* F6InSc in R-3: r²SCAN+rVV10 volume of the conventional unit cell (hexagonal axes) 335.5 Å³, number of formula units Z 3
* AsK5LiSb in R3m: r²SCAN volume of the conventional unit cell (hexagonal axes) 839.3 Å³, number of atoms in the cell 24, volume per atom 34.97 Å³